Simulation summary

When Ca2GeSe3 (P-3m1, #164) is calculated with r²SCAN+rVV10, the total spin moment per formula unit is 0.00 μB.
We ran PBEsol+SOC on CoNNi2Pt (P4/mmm, #123) (remark: not the ground state) and found that its total spin moment is 0.00 μB/formula unit.
We ran DFT (PBE) on Ge2IrU (Immm, #71) and found that its magnetic moment is 0.86 μB per formula unit.
We ran r²SCAN+rVV10 on I2La3P (P3m1, #156) and found that its magnetic moment is 0.00 μB per formula unit.
We ran r2SCAN meta-GGA on BS3Y4 (Pm-3m, #221) and found that its magnetic moment is 0.00 μB/formula unit.
We ran r²SCAN+rVV10 on Zr2Se3I (P21/m) and found that its total magnetic moment per formula unit is 0.00 μB.
We ran HSE06 hybrid DFT on YZnPO (R-3m) and found that its magnetic moment is 0.00 μB/formula unit.
When MnPt2Ti (I4/mmm, #139) is calculated with r2SCAN meta-GGA (remark: other calculations of this phase find no net moment), the magnetic moment per formula unit is 3.94 μB.
We ran r2SCAN meta-GGA on Li2Cu3SiP (Cmcm) and found that its net magnetic moment per f.u. is 0.00 μB.
When Ag2F9NiRb3 (P-3m1, #164) is calculated with r²SCAN+U, the total spin moment per formula unit is 0.00 μB.
When AgIn3Se5 (C222_1, #20) is calculated with r²SCAN+rVV10, the magnetic moment is 0.00 μB per formula unit.
We ran DFT (PBEsol) on Fe2Pd8Ni (C2/m) (remark: another spin order may be lower) and found that its total magnetic moment is 9.58 μB per formula unit.
We ran r2SCAN meta-GGA on Ga3GeCN3 (Pmn21) and found that its magnetic moment is 0.00 μB per formula unit.
We ran r2SCAN meta-GGA on N9Sc4Tl2Zr6 (P-3m1, #164) and found that its net moment per formula unit is 0.00 μB.
When NiO6Pt2Zn (Cmmm, #65) is calculated with r²SCAN+U, the total magnetic moment per formula unit is 0.00 μB.
We ran r²SCAN+rVV10 on VO (Pmmn) and found that its net magnetic moment per f.u. is 0.00 μB.
We ran r²SCAN+rVV10 on O6SnTa2 (C2/c, #15) and found that its total spin moment per formula unit is 0.00 μB.
We ran r2SCAN meta-GGA on Cu2Sc (I4/mmm, #139) and found that its total spin moment is 0.00 μB per formula unit.
We ran HSE06 hybrid DFT on EuLaO6Ti2 (P4/mmm, #123) (remark: another spin order may be lower) and found that its net magnetic moment is 7.25 μB per formula unit.
When Fe10MnPt (P1, #1) is calculated with DFT-LDA, the net moment per formula unit is 0.00 μB.
We ran PBE+U on Mn3FeCr8O16 (Cm) and found that its magnetic moment is 1.01 μB/formula unit.
We ran r²SCAN+D4 on gold(I) chloride (I4_1/amd, #141) and found that its total magnetic moment is 0.00 μB per formula unit.
When Co10IrNi2Rh (Pm, #6) is calculated with DFT (PBEsol) (remark: another spin order may be lower), the magnetic moment is 18.29 μB per formula unit.
When MgMnTe2 (P-4m2) is calculated with r²SCAN+rVV10, the total spin moment per formula unit is 0.00 μB.
When Li2O6TaV (R3, #146) is calculated with r²SCAN+rVV10, the magnetic moment is 0.00 μB per formula unit.
We ran DFT (PBEsol) on Cr4CuO8Zn (I-4m2, #119) and found that its magnetic moment per formula unit is 0.00 μB.
We ran DFT (PBEsol) on Co3Ni5 (P2/m, #10) and found that its magnetic moment per formula unit is 8.17 μB.
We ran r²SCAN+rVV10 on Cu2SiTe3 (Cc, #9) and found that its total spin moment is 0.00 μB per formula unit.
When RhNi3Pd2 (P4/mmm) is calculated with r2SCAN meta-GGA (remark: another spin order may be lower), the magnetic moment is 4.33 μB per formula unit.
We ran r²SCAN+rVV10 on BaO9Si4 (P-6c2, #188) and found that its net magnetic moment is 0.00 μB/formula unit.
We ran optB88-vdW on Co4NiPd (P2/m, #10) (remark: another spin order may be lower) and found that its magnetic moment is 7.53 μB/formula unit.
When GeK3Pu3S8 (R-3m, #166) is calculated with r²SCAN+rVV10, the total spin moment is 13.00 μB/formula unit.